According to r2SCAN meta-GGA, SmPS4 [I41/acd] (temperature: 300 K) has a lattice thermal conductivity κL of 2.0 W/(m·K), a lattice thermal conductivity κl in the absence of isotopic disorder of 2.0 W/(m·K), a lattice thermal conductivity κL for 100 nm grains of 1.2 W/(m·K), a thermal diffusivity α (lattice only) of 1.3 mm²/s, an isochoric heat capacity per unit volume of 1.50 MJ/(m³ K) and a heat-capacity-weighted anharmonic linewidth (% of frequency) of 2.7.

According to r²SCAN+rVV10, CoNbAs2 [Pnma] has a largest atom-resolved magnetic moment of 0.16 μB, a net magnetization of 0.03 T and a magnitude of the spin polarisation P at the Fermi energy of 5 %.

At the HSE06 hybrid DFT level, SnCdRb2Te4 [I-42m] shows a mean atomic volume of 37.7 A^3/atom.

At the r²SCAN with hybrid band edges level, amorphous La0.9Ti0.1O1.55 on 4H-SiC (remark: a learned potential made the glass) shows a valence-band offset ΔEv (barrier for holes) of 1.935 eV.

According to DD-RSH-CAM, As on Ge's site in half-Heusler TiPtGe [F-43m] (remark: further charges may be stable) has a donor level (+1/0) above Ev of 1.38 eV and a donor level (+1/0) below Ec of 0.02 eV.

At the r²SCAN+rVV10 level, the SrZn2As2(10-11) [P-3m1]/K2PtCl4(111) [P4/mmm] interface shows a work of interfacial separation of 0.36 J/m^2, a shortest nearest-neighbour distance across the interface of 2.95 Å and an interface dipole Δ of -0.29 eV.

At the mBEEF level, YNiBi [P63/mmc] shows a mean atomic volume of 22.1 A^3/atom.

According to derived from AMSET without the carriers' screening of phonons (r²SCAN's bands fitted to HSE06's, with spin-orbit coupling), and from the phonons' Boltzmann equation (r²SCAN+rVV10), AgInS2 [Pna21] (temperature: 300) has a peak p-type ZT at 600 K with the lattice thermal conductivity scaled from 300 K of 0.86.

According to HSE06 hybrid DFT, Ca2RuAgN [P4/mmm] has a calculated electronic band gap of 0.00 eV.

At the r2SCAN meta-GGA level, Pt4PdS8 [R-3m] (temperature: 300 K) shows a size of cubic forces relative to harmonic forces in per cent for classical thermal motion of 16, a 100 × τ_4ph⁻¹/τ_total⁻¹ for heat-carrying modes of 16 and a percentage contribution of tunneling to thermal conductivity of 11.

At the r²SCAN+rVV10 level, the CoSi(110) [P213]/Gd2O3(110) [Ia-3] interface (remark: this method failed a lab check: work of separation) shows a work of interfacial separation of 1.45 J/m^2.

According to EAM (force field), Mo8Ta [I4/mmm] (at a pressure of 3 GPa) (remark: without LO-TO splitting) has a highest optical phonon frequency at Γ of 257 1/cm.

At the r2SCAN meta-GGA level, ZnLiCsS2 [I-4m2] shows an electron eff. mass (ab plane) of 0.27 m_0 and an electron effective mass along the c axis of 0.42 m_0.

According to HSE12+SOC, BaSiF6 [Fm-3m] has a calculated minimum direct band gap of 9.664 eV.

At the r2SCAN meta-GGA level, Zn2Au3Sr [Cmcm] shows a plasma frequency ωp of 4.18 eV, an RMS Fermi velocity of 6.88 ×10⁵ m/s, a ρ0 × λ of 20.8 ×10⁻¹⁶ Ω m², an ωp,min of 3.40 eV, an ωp,max of 4.98 eV and a figure of merit ρλ along the optimal transport axis of 15.2 ×10⁻¹⁶ Ω m².

According to r2SCAN meta-GGA, Ga9Ni2Sr [P6/mmm] has a mean atomic volume of 17.5 A^3/atom.